[PBE+D3(BJ)] Sb4SeTe5 (P2/m): volume of the unit cell = 306.4 Å³, number of formula units Z = 1
[PW91] ordered AgTa0.5Nb0.5O3 (No. 146): volume of the unit cell (hexagonal axes, 30 atoms) = 375.2 Å³
[GGA-PBEsol] LiAgTa2O6 (No. 155): volume of the unit cell (hexagonal axes) = 341.7 Å³, number of atoms in the cell = 30
[vdW-DF3-opt2] ScZrRuAu (No. 99): volume of the unit cell = 72.26 Å³, number of formula units Z = 1, volume per atom = 18.07 Å³
[GGA-PBE] CoNi3Si4 (No. 6): volume of the unit cell = 96.77 Å³, number of atoms in the cell = 8
[GGA-PBEsol] Sr2Mg2ZnHg3Si4 (No. 8): volume of the unit cell = 510.5 Å³, number of formula units Z = 2, volume per atom = 21.27 Å³
[SevenNet-l3i5 (machine-learned potential)] SnGe5 (No. 156): volume of the unit cell = 153.0 Å³, number of atoms in the cell = 6, volume per atom = 25.50 Å³
[r²SCAN] Pt2Nb7N6 (No. 160): volume of the unit cell (hexagonal axes) = 537.8 Å³, number of formula units Z = 3
[r²SCAN] BaYScZrO6 (No. 146): volume of the unit cell (hexagonal axes, 30 atoms) = 417.0 Å³, volume per atom = 13.90 Å³
[DFT-LDA] WTa5Ag2 (No. 115): volume of the unit cell = 133.4 Å³, number of formula units Z = 1
[r²SCAN] Rb4Bi2O5 (No. 8): volume of the unit cell (Z = 2) = 541.4 Å³
[r²SCAN] Hf4Ru5Zn (No. 123): volume of the unit cell (Z = 1) = 161.6 Å³, volume per atom = 16.16 Å³
[HSE] YPt2Sn (No. 225): volume of the unit cell = 309.9 Å³, number of atoms in the cell = 16
[optB88-vdW] cubic CaCrO3 (remark: not the ground state): volume of the unit cell = 53.40 Å³, number of atoms in the cell = 5
[r²SCAN] Sc3AsSeS (No. 44): volume of the unit cell (12 atoms) = 234.5 Å³
[PET-OMat-S (machine-learned potential)] rhombohedral lanthanum gallium oxide: volume of the unit cell (hexagonal axes) = 365.8 Å³, number of formula units Z = 6, volume per atom = 12.19 Å³
[r²SCAN] Ru9Ir (No. 187): volume of the unit cell (Z = 1) = 136.2 Å³, volume per atom = 13.62 Å³
[RPBE] α-BiB3O6 (C2) (remark: it relaxed far from the starting structure): volume of the unit cell = 263.0 Å³, number of formula units Z = 2
[GGA-PBE] Ba2La2Bi3 (I213): volume of the unit cell (28 atoms) = 1076 Å³
[HSE] W5Cu (No. 123): volume of the unit cell (Z = 1) = 91.08 Å³, volume per atom = 15.18 Å³
[CHGNet 0.3.0 (machine-learned potential)] rock salt germanium(II) selenide (No. 225): volume of the unit cell (Z = 4) = 181.7 Å³
[MACE-MPA-0 (machine-learned potential)] Ge3Zr2HfO9 (P-3m1): volume of the unit cell (Z = 1) = 221.9 Å³, volume per atom = 14.79 Å³
[r²SCAN] Cu3AgNb4O12 (No. 1): volume of the unit cell = 226.8 Å³, number of formula units Z = 1, volume per atom = 11.34 Å³
[SCAN+rVV10] BaRh2Si (No. 166): volume of the unit cell (hexagonal axes) = 250.7 Å³, number of formula units Z = 3